Computed values

Calculations on tetragonal Pt₄AuZn₃ [No. 139] with SevenNet-l3i5 (machine-learned potential) yield a conventional cell volume (Z = 2) of 243.0 Å³. With PBEsol, we obtain for triclinic NaBH₃ [No. 2] a cell volume of 93.23 Å³, a number of atoms in the cell of 10 and a volume per atom of 9.323 Å³. With r2SCAN, we obtain for monoclinic MoAs₂ [No. 12] a unit cell volume (Z = 4) of 203.5 Å³ and a volume per atom of 16.96 Å³. Calculations on GaIn3AlN5 [Imm2] with HSE06 yield a unit cell volume of 269.4 Å³ and a number of formula units Z of 2. With r2SCAN-L, we obtain for zinc-blende CdTe [F-43m] a unit cell volume of 284.1 Å³ and a number of formula units Z of 4. With PBE, we obtain for cubic FeBe₅ [No. 216] a unit-cell volume (Z = 4) of 197.8 Å³. Calculations on NbRuPtPd [Pmmm] with TM yield a cell volume V of 59.68 Å³ and a number of formula units Z of 1. Calculations on orthorhombic CrAs₂ [No. 36] with PET-OMat-S (machine-learned potential) yield a unit cell volume of 185.3 Å³, a number of formula units Z of 4 and a volume per atom of 15.45 Å³. With r2SCAN, we obtain for tetragonal Ni₂IrGa₃ [No. 123] a unit cell volume of 75.48 Å³, a number of atoms in the cell of 6 and a volume per atom of 12.58 Å³. Calculations on Ba3CaGeN4 [P21/c] with r2SCAN yield a cell volume V (Z = 4) of 693.7 Å³. With r2SCAN, we obtain for tetragonal Sc₂Hf₅NbN₈ [No. 139] a volume of the conventional unit cell (32 atoms) of 364.5 Å³. With r2SCAN, we obtain for cubic Y₄SiSe₃ [No. 221] a conventional cell volume of 193.7 Å³ and a number of formula units Z of 1. With PBEsol, we obtain for orthorhombic Mg₃Y₂LuIr₂Au [No. 38] a cell volume of 365.3 Å³, a number of atoms in the cell of 18 and a volume per atom of 20.29 Å³. Calculations on tetragonal Ca₂Ru₃CuGe₄ [No. 115] with r2SCAN yield a unit cell volume (Z = 1) of 178.9 Å³. With PBEsol, we obtain for cubic Sc₆In₂O [No. 225] a unit-cell volume of 698.2 Å³ and a number of atoms in the cell of 36. Calculations on orthorhombic SrAgIn [No. 44] with r2SCAN yield a unit cell volume (Z = 4) of 330.6 Å³. Calculations on monoclinic FeNbSe₃ [No. 11] with r2SCAN+rVV10 yield a unit cell volume (10 atoms) of 219.8 Å³ and a volume per atom of 21.98 Å³. With PET-MAD-S 1.6 (machine-learned potential), we obtain for tetragonal Sc₃Al₂N₅ [No. 139] a unit cell volume of 204.5 Å³, a number of formula units Z of 2 and a volume per atom of 10.22 Å³. Calculations on tetragonal Li₂WS₄ [No. 121] with r2SCAN+rVV10 yield a unit-cell volume (Z = 2) of 338.7 Å³. Calculations on tetragonal NbTi₂InB [No. 123] with HISS yield a conventional cell volume of 80.11 Å³, a number of formula units Z of 1 and a volume per atom of 16.02 Å³. Calculations on tetragonal ordered CdSe₀.₂Te₀.₈ [No. 139] with rev-vdW-DF2 yield a unit cell volume of 555.7 Å³, a number of atoms in the cell of 20 and a volume per atom of 27.79 Å³. Calculations on trigonal NaTl₃Zn₂F₈ [No. 164] with r2SCAN yield a unit cell volume (Z = 1) of 238.8 Å³. With PET-OMat-S (machine-learned potential), we obtain for cubic ZrAuAl [No. 216] a volume of the unit cell (Z = 4) of 253.0 Å³. Calculations on Ce3NpZr2N6 [C2/m] with r2SCAN yield a volume of the unit cell of 344.9 Å³ and a number of atoms in the cell of 24.